{"compound": "tetragonal CrZrSbO6", "space_group": "#102", "system": "temp. 300 K", "method": "r2SCAN+U", "cubic-to-harmonic force ratio in percent at classical thermal displacements": 13, "4ph percentage of the scattering rate of heat-carrying modes": 3, "Wigner coherence term as a percentage of total κL": 2}
{"compound": "cubic VCrFeAl", "space_group": "#216", "method": "r2SCAN", "average volume of vanadium atoms by Bader partitioning [Å^3]": 10.6, "average volume of chromium atoms by Bader partitioning [Å^3]": 13.9, "average volume of iron atoms by Bader partitioning [Å^3]": 17.3, "average volume of aluminum atoms by Bader partitioning [Å^3]": 8.0}